Computed values

Lu15GaO16Se8 [Cm]; r2SCANh; net magnetic moment 0.00 μB/formula unit
monoclinic Fe5 Li2 S8 [No. 3]; r2SCAN meta-GGA; magnetic moment 4.00 μB/formula unit
monoclinic Br16 Cd3 Zn5 [No. 11]; r2SCAN+rVV10; total spin moment 0.00 μB/formula unit
cubic Al4 Co1 Fe1 O8 [No. 216]; revTPSS (remark: not the ground state); total spin moment 7.0 μB per formula unit
In2HfN2 [P-3m1]; r2SCAN meta-GGA; total magnetic moment 0.00 μB/formula unit
monoclinic Co2 Rh1 [No. 12]; r2SCAN meta-GGA; magnetic moment 4.88 μB/formula unit
monoclinic Hf1 Ni2 Si2 Ti1 [No. 11]; DFT (PBE); net magnetic moment per formula unit 0.00 μB
triclinic Cu1 Fe2 Nb3 O12 [No. 2]; r2SCAN+U; magnetic moment 0.00 μB per formula unit
monoclinic Co3 Cu6 Ni1 Pt2 [No. 8]; DFT (PBEsol) (remark: another spin order may be lower); net moment 5.01 μB/formula unit
LuNi7O12 [Im-3]; N12; magnetic moment 1.59 μB per formula unit
tetragonal K1 Li1 Te1 [No. 129]; r2SCAN meta-GGA; magnetic moment per formula unit 0.00 μB
tetragonal Na2 Se4 Sn1 Zn1 [No. 82]; r2SCAN+rVV10; net magnetic moment 0.00 μB/formula unit
hexagonal Au1 Sb2 Y6 [No. 189]; r2SCAN+rVV10; net moment 5.15 μB/formula unit
orthorhombic Ag1 F1 O15 V6 [No. 38]; PBE+U; magnetic moment 0.02 μB per formula unit
KOH·H2O [Cmc21]; r2SCAN+rVV10; magnetic moment 0.00 μB/formula unit
monoclinic Ag2 Co9 Cu1 [No. 6]; DFT (PBE) (remark: another spin order may be lower); magnetic moment per formula unit 14.30 μB
cubic Al1 Co1 Mn1 Rh1 [No. 216]; r2SCAN meta-GGA; magnetic moment per formula unit 0.00 μB
monoclinic Cu4 Gd4 Rb2 S9 [No. 12]; r2SCAN meta-GGA; magnetic moment 0.00 μB per formula unit
orthorhombic Cr1 Nb1 O4 [No. 44]; DFT (PBE) (remark: another spin order may be lower); net moment 3.0 μB per formula unit
orthorhombic Ag1 K1 O1 [No. 72]; r2SCAN+rVV10; net moment 0.00 μB/formula unit
tetragonal Cl4 Cs2 Sr1 [No. 139]; HSEsol; total spin moment 0.00 μB per formula unit
monoclinic Cs2 K2 O4 Os1 [No. 12]; r2SCAN meta-GGA; total spin moment 0.00 μB/formula unit
trigonal Co8 Fe1 Ni3 [No. 162]; DFT (PBEsol) (remark: another spin order may be lower); net magnetic moment per formula unit 17.36 μB
tetragonal Co6 Ge1 V1 [No. 123]; optB88-vdW (remark: another spin order may be lower); total spin moment 4.19 μB/formula unit
monoclinic Al1 In1 Na2 Sn4 [No. 5]; r2SCAN meta-GGA; total magnetic moment 0.00 μB per formula unit
monoclinic Cl2 F2 V1 [No. 13]; optB88-vdW+SOC; net magnetic moment 1.00 μB per formula unit
rhombohedral As2 Ge2 Na1 [No. 166]; r2SCAN+rVV10; net magnetic moment per formula unit 0.00 μB
tetragonal Mn1 Pt9 Zr2 [No. 123]; r2SCAN+SOC (remark: another spin order may be lower); total spin moment per formula unit 4.88 μB
tetragonal Mo1 N1 Zr1 [No. 129]; OFR2; total magnetic moment 0.00 μB/formula unit
orthorhombic Al2 O5 Ti1 [No. 55]; HSE06 hybrid DFT; net moment 0.00 μB per formula unit
rhombohedral As1 I3 K6 [No. 146]; DFT (PBE); net magnetic moment 0.00 μB/formula unit
monoclinic Al1 Pt6 Sr2 [No. 12]; r2SCAN+rVV10; magnetic moment 0.00 μB/formula unit